Calculated properties

Pt3Pd5Mo4 (#5) / PET-OMat-S (machine-learned potential) / unit cell volume (Z = 2): 364.7 Å³
Zn2SnGeO6 (R3) / GGA-PBEsol / unit cell volume (hexagonal axes): 312.3 Å³ / number of atoms in the cell: 30
Ag5Mg (#189) / HSEsol / unit cell volume (Z = 1): 102.4 Å³
PdZrGeSi (#31) / r²SCAN / unit cell volume (8 atoms): 132.7 Å³ / volume per atom: 16.59 Å³
Zn2SiO4 (#121) / GGA-PBEsol / unit cell volume: 171.8 Å³ / number of formula units Z: 2
GeSiCSn (#160) / LDA / unit cell volume (hexagonal axes, 12 atoms): 200.0 Å³ / volume per atom: 16.67 Å³
HfSi2O6 (#21) / PET-OMAD-S (machine-learned potential) / unit cell volume (Z = 2): 304.6 Å³ / volume per atom: 16.92 Å³
scheelite-type CaMoO4 (I41/a) / PET-MAD-S 1.6 (machine-learned potential) / unit cell volume (Z = 4): 311.6 Å³ / volume per atom: 12.98 Å³
HfZrAs (Pnnm) / r²SCAN / unit cell volume: 720.4 Å³ / number of formula units Z: 12 / volume per atom: 20.01 Å³
Pt3SiGe4 (#6) / GGA-PBEsol / unit cell volume: 140.4 Å³ / number of atoms in the cell: 8
FeNi3 (#59) / GGA-PBEsol / unit cell volume (Z = 2): 84.55 Å³ / volume per atom: 10.57 Å³
AuRbC2 (#131) / HSE / unit cell volume: 224.6 Å³ / number of atoms in the cell: 8
Mo5Ge3 (#193) / vdW-DF3-opt2 / unit cell volume: 243.5 Å³ / number of formula units Z: 2
AlLiF4 (#215) / GGA-PBEsol / unit cell volume (Z = 1): 70.81 Å³ / volume per atom: 11.80 Å³
PdFe3Ir3 (#63) / r²SCAN / unit cell volume (Z = 4): 381.4 Å³
Ba3SrSn4O12 (Im-3m) / GGA-PBEsol / unit cell volume: 558.2 Å³ / number of atoms in the cell: 40
Cd3Zn2Sn (P4/mmm) / r2SCAN+SOC / unit cell volume (6 atoms): 122.1 Å³
InPdPtZr (#216) / rMS-RPBEl / unit cell volume (Z = 4): 286.0 Å³
In2BiSbTe6 (#8) / BEEF-vdW / unit cell volume: 702.0 Å³ / number of atoms in the cell: 20
Pb3Cd2MgO6 (#44) / rVV10 / unit cell volume (48 atoms): 885.0 Å³
CsCl-type GaIr (#221) / SevenNet-0 (machine-learned potential) / unit cell volume: 28.79 Å³ / number of formula units Z: 1
Pd3SnCd4Li8 (#221) / MACE-MPA-0 (machine-learned potential) / unit cell volume: 261.8 Å³ / number of formula units Z: 1
Sb6Se4Te5 (#12) / rVV10 / unit cell volume (30 atoms): 954.7 Å³
WMoSe4 (Pmma) / r²SCAN / unit cell volume: 261.0 Å³ / number of formula units Z: 2 / volume per atom: 21.75 Å³